DFT results

When tetragonal strontium magnesium molybdenum oxide (Sr2MgMoO6) [#87] (at T = 300 K) is calculated with r2SCAN, the upper cut-off frequency enclosing 50% of the integrated spectral thermal conductivity κ(ω) is 108 cm^-1 and the upper cut-off frequency enclosing 90% of the integrated spectral thermal conductivity κ(ω) is 373 cm^-1.

When orthorhombic LiEuO2 [#62] (at T = 300 K) is calculated with r2SCAN, the upper cut-off frequency enclosing 50% of the integrated spectral thermal conductivity κ(ω) is 50 cm^-1 and the upper cut-off frequency enclosing 90% of the integrated spectral thermal conductivity κ(ω) is 151 cm^-1.

We ran r²SCAN+rVV10 on CaYAsSe [R3m] (at 300 K) and found that its upper cut-off frequency enclosing 50% of the integrated spectral thermal conductivity κ(ω) is 84 cm^-1 and its upper cut-off frequency enclosing 90% of the integrated spectral thermal conductivity κ(ω) is 139 cm^-1.

When monoclinic Sb3O4F [#14] (at T = 600 K) is calculated with r2SCAN, the upper cut-off frequency enclosing 50% of the integrated spectral thermal conductivity κ(ω) is 30 cm^-1 and the upper cut-off frequency enclosing 90% of the integrated spectral thermal conductivity κ(ω) is 227 cm^-1.

When trigonal FeScIrO6 [#163] (at T = 600 K) is calculated with r²SCAN+U, the upper cut-off frequency enclosing 50% of the integrated spectral thermal conductivity κ(ω) is 64 cm^-1 and the upper cut-off frequency enclosing 90% of the integrated spectral thermal conductivity κ(ω) is 257 cm^-1.

When barium tetragermanate-type BaSi4O9 [#150] (at T = 600 K) is calculated with r2SCAN, the upper cut-off frequency enclosing 50% of the integrated spectral thermal conductivity κ(ω) is 96 cm^-1 and the upper cut-off frequency enclosing 90% of the integrated spectral thermal conductivity κ(ω) is 447 cm^-1.

When tetragonal Si2BAs [#122] (at T = 600 K) is calculated with r2SCAN, the upper cut-off frequency enclosing 50% of the integrated spectral thermal conductivity κ(ω) is 94 cm^-1 and the upper cut-off frequency enclosing 90% of the integrated spectral thermal conductivity κ(ω) is 164 cm^-1.

When monoclinic nickel thiogallate (NiGa2S4) [#5] (at T = 600 K) is calculated with r2SCAN, the upper cut-off frequency enclosing 50% of the integrated spectral thermal conductivity κ(ω) is 55 cm^-1 and the upper cut-off frequency enclosing 90% of the integrated spectral thermal conductivity κ(ω) is 121 cm^-1.

When LaPO4 [Cmcm] (at 600 K) is calculated with r2SCAN, the upper cut-off frequency enclosing 50% of the integrated spectral thermal conductivity κ(ω) is 67 cm^-1 and the upper cut-off frequency enclosing 90% of the integrated spectral thermal conductivity κ(ω) is 194 cm^-1.

When Co3InSnS2 [R-3m] (at 300 K) is calculated with r2SCAN, the upper cut-off frequency enclosing 50% of the integrated spectral thermal conductivity κ(ω) is 97 cm^-1 and the upper cut-off frequency enclosing 90% of the integrated spectral thermal conductivity κ(ω) is 231 cm^-1.

We ran r2SCAN on monoclinic hafnium molybdate [#15] (at T = 600 K) and found that its upper cut-off frequency enclosing 50% of the integrated spectral thermal conductivity κ(ω) is 66 cm^-1 and its upper cut-off frequency enclosing 90% of the integrated spectral thermal conductivity κ(ω) is 672 cm^-1.

When monoclinic bismuth orthoborate (BiBO3) [#14] (at T = 600 K) is calculated with r2SCAN, the upper cut-off frequency enclosing 50% of the integrated spectral thermal conductivity κ(ω) is 43 cm^-1 and the upper cut-off frequency enclosing 90% of the integrated spectral thermal conductivity κ(ω) is 319 cm^-1.